DFT results

Calculations on non-crystalline Hf-Si-O-N (cation ratio Hf:Si = 62:38, N/(N+O) = 0.27) with r2SCAN meta-GGA (remark: a learned potential made the glass) yield a static relative permittivity εr of 15.074.
Calculations on Sc2CI2 in R-3m with r2SCAN+D4 yield a ρ_calc of 5.05 g/cm³ and a ΔE vs. competing phases of 33 meV atom⁻¹.
With r2SCAN+rVV10 with HSE06 band edges, we obtain for Vac_P in monoclinic GeP (4i Wyckoff site with reduced coordinates (0.34, 0, 0.95)) (remark: further charges may be stable) a luminescence band width at room temperature for capture of an electron by the defect with charge 0 of 0.24 eV.
Calculations on Sm₃Cu₄Ge₄ in No. 71 with r2SCAN meta-GGA yield a smallest copper–copper separation d_min of 2.48 Å, a minimum copper–germanium bond distance d_min of 2.49 Å and a minimum samarium–germanium bond distance d_min of 2.97 Å.
Calculations on Sr₂LaAg₂ in No. 127 with r2SCAN meta-GGA yield a rigidity modulus of 12.9 GPa, an E-modulus of 34.0 GPa, a Poisson ratio of 0.32, a ρ_calc of 5.32 g/cm³, a bulk modulus (K) of 31.8 GPa and a universal anisotropic index of 0.24.
Calculations on SrHg₃Ga in No. 107 with r2SCAN meta-GGA yield a frequency of the lowest Γ-point optical mode (negative values denote imaginary frequencies) of 23.06 cm-1.
With DFT (PBEsol), we obtain for Ag₂AlGaO₄ in No. 10 an effective mass of electrons of 0.41 m_e.
With HSE06 hybrid DFT, we obtain for Zr₃Ir₂NiZnAl₂ in No. 38 a ΔHf of -0.87 eV atom⁻¹.